Computed values

Compound & Symmetry & System & Functional & Remark & Surface formation energy [J/m²] \\
\hline
Rb$_{2}$AgBiCl$_{6}$ & I4/m & (100) face, 3.7-Å-thick slab & PET-OMAD-S (machine-learned potential) & - & 0.22 \\
Gd$_{2}$Co$_{2}$Zn & Immm & (011) face & r²SCAN & - & 1.16 \\
TiSnO$_{4}$ & Pmn2$_{1}$ & (021) face & r²SCAN & - & 1.15 \\
WSe$_{7}$F$_{48}$ & R$\bar{3}$ & (01$\bar{1}$5) face & r2SCAN+rVV10 & - & 0.12 \\
NaSrI$_{2}$Br & Pnma & (121) face & r²SCAN & - & 0.21 \\
Ag$_{3}$SbO$_{4}$ & P4$_{1}$22 & (110) face, outermost layer AgO, subsurface SbO$_{2}$ & r²SCAN & - & 0.68 \\
As3Se2 & R-3m & (01-12) surface & rev-vdW-DF2 & - & 0.18 \\
TaNb$_{11}$ & Immm & (001) face, outermost layer 4 Nb, subsurface TaNb$_{3}$ & r²SCAN & - & 2.43 \\
K18VAs5S24 & P-4 & (100) surface & r²SCAN & - & 0.27 \\
Y$_{2}$Zn$_{6}$Ge$_{3}$ & P$\bar{6}$2m & (10$\bar{1}$0) face, 6.5-Å-thick slab & HSE06 & doubtful: it includes the strain energy of another functional's geometry & 1.08 \\
TiPtGa & P63/mmc & (11-20) surface, 8.7 Å film & LDA & doubtful: it includes the strain energy of another functional's geometry & 2.17 \\
Mn3FeSi4 & R3 & (01-12) surface & r²SCAN & - & 1.86 \\